Calculated properties

Sc3Zn4Ge2 [P-62m] / r2SCAN meta-GGA / Bader partial charge averaged over Sc sites 1.49 e / Bader partial charge averaged over Zn sites -0.36 e / Bader partial charge averaged over Ge sites -1.51 e
Hf3TiO8 [C2/m] / TPSS / computed lowest direct bandgap 2.628 eV
monoclinic silver tetrachloroaurate [C2/c], oxygen at the chlorine position, site 8f at 0.12 0.02 0.41, in equilibrium with the phases into which the crystal would decompose / r2SCAN+rVV10 with HSE06 band edges / formation energy at the VBM for charge state +1 1.47 eV / formation energy at the VBM for charge state 0 1.86 eV / formation energy at the VBM for charge state -1 3.43 eV
monoclinic NiN$_2$O$_2$F$_4$ [C2/m] / r2SCAN+rVV10 / energy relative to the most stable decomposition products 27 meV atom⁻¹ / crystal binding energy relative to isolated atoms 3.74 eV atom⁻¹
ZrSnSe4 [Imm2], at 600 K / r2SCAN+rVV10 / frequency ω at which the normalized cumulative κ$_L$ of 100 nm grains reaches 50% 43 cm⁻¹ / frequency ω at which the normalized cumulative κ$_L$ of 100 nm grains reaches 90% 86 cm⁻¹
tetragonal AlFeHf$_4$ [P4/mcc] / r2SCAN meta-GGA / C$_{abs}$/V of a small sphere in water (400–700 nm) 17 μm²/μm³ / C$_{abs}$/V of a small sphere in water (700–1350 nm) 5.9 μm²/μm³
monoclinic Al$_2$Zn$_4$Ca$_3$ [C2/m] / r2SCAN meta-GGA / elastic shear modulus 27.7 GPa / Young's modulus 69.8 GPa / ν 0.26 / crystal density 3.70 g/cm3 / K 45.5 GPa / elastic anisotropy index Aᵁ 1.7
tetragonal AlZn$_7$Ca$_2$ [P$\bar{4}$m2] / r2SCAN meta-GGA / computed VBM–CBM gap 0.00 eV
triclinic Ti$_2$Fe$_4$O$_9$ [P$\bar{1}$] / r2SCAN+U / electron DOS effective mass 13 m0 / effective density of states in the conduction band at 300 K 1.2e+21 cm⁻³ / energy offset of the next same-spin conduction band 0.00 eV / separation between E$_c$↑ and E$_c$↓ 0.40 eV / hole effective mass 14 m0 / DOS effective mass m*$_{DOS}$ (holes) 7.5 m0
Al2TaC2 [Immm], at 3 GPa / r2SCAN-L / electronic density of states near the Fermi level (within about 0.2 eV) 0.378 states/eV per atom
monoclinic ZnAg$_2$SiS$_4$ [Pc] / r2SCAN meta-GGA (remark: signs depend on the cell's orientation) / ionic contribution to the electro-optic coefficient r$_{11}$ 1.24 pm/V / ionic contribution to the electro-optic coefficient r$_{21}$ -0.84 pm/V / ionic contribution to the electro-optic coefficient r$_{62}$ -0.82 pm/V / ionic contribution to the electro-optic coefficient r$_{53}$ -0.82 pm/V / ionic contribution to the electro-optic coefficient r$_{31}$ -0.77 pm/V / ionic contribution to the electro-optic coefficient r$_{23}$ 0.10 pm/V
hexagonal Bi$_2$AgRb$_5$ [P6$_3$/mmc] / r2SCAN+rVV10 / n(Bi 6p) per atom summed over filled states 4.6 / Bi 6p-band center vs. VBM (occupied states) -0.70 eV
TlCr2Cl6 [P21/m] / r2SCAN+U+rVV10 / DOS(E$_F$) 0.29 per eV per atom
tetragonal BiCaPb$_2$Br$_2$Cl [P4/mmm] / r2SCAN meta-GGA / electronic density of states near the Fermi level (within about 0.2 eV) 0.131 states/eV per atom
Hg2ZnS3 [Cmc21], interstitial S / the study of a defect in DD-RSH-CAM (with r2SCAN's lattice and size correction) / DD-RSH-CAM donor transition level below the conduction band minimum 0.71 eV / distance of the deepest charge transition level from the closer band edge, calculated with DD-RSH-CAM 0.71 eV
monoclinic MnAlO$_5$P [P2$_1$/c] / r2SCAN+U / net spin moment 0.00 μB/atom
cubic NpLiF$_6$ [Fm$\bar{3}$m] / r2SCAN meta-GGA / computed E$_g$^dir 1.26 eV / computed E$_g$ (with SOC) 1.09 eV
tetragonal SnFeW$_2$ [I4/mmm] / r2SCAN meta-GGA / volume per atom 17.9 Å3/atom
triclinic IrCaBO$_5$ [P$\bar{1}$] / r2SCAN meta-GGA / logarithmic derivative of the magnetic moment with respect to volume 0.91
tetragonal InRh$_5$Zr$_2$B$_2$ [P4/mbm] / r2SCAN meta-GGA / Bader partial charge averaged over Zr sites 1.76 e / Bader partial charge averaged over Rh sites -0.73 e / Bader partial charge averaged over In sites 0.47 e / Bader partial charge averaged over B sites -0.19 e
triclinic C$_{22}$H$_{24}$N$_4$NiO$_8$ [P$\bar{1}$] / r2SCAN+rVV10 / elastic stiffness constant C$_{45}$ -5.4 GPa / elastic stiffness constant C$_{46}$ -4.0 GPa / elastic stiffness constant C$_{56}$ 0.3 GPa
cubic Ag2O [Pn-3m], electrons / r2SCAN + SOC (remark: The undoped crystal's own electrons and holes change the coefficient by 10 μV/K or more up to 10¹⁹ per cm³ at 300 K, up to 10¹⁹ at 600 K and up to 10²⁰ at 900 K, and the second set's often at heavier doping and lower temperature too. Those values hang on the gap, and on giving electrons and holes the same relaxation time. r2SCAN usually makes a gap too narrow. HSE06 gives these bands a gap of 0.99 eV) / thermoelectric power (TEP) at 300 K with doping of 1e+18 per cubic centimetre -146 uV/K / thermoelectric power (TEP) at 300 K with doping of 1e+19 per cubic centimetre -210 uV/K / thermoelectric power (TEP) at 300 K with doping of 1e+20 per cubic centimetre -72 uV/K
tetragonal Ti$_2$TaO$_6$ (001) surface [P4$_2$/mnm], 8.9 Å film / BLYP / VBM depth below vacuum 3.36 eV
tetragonal CdZr$_2$ [I4/mmm] / HSEsol / frequency of the lowest Γ-point optical mode (negative values denote imaginary frequencies) 101.0 cm⁻¹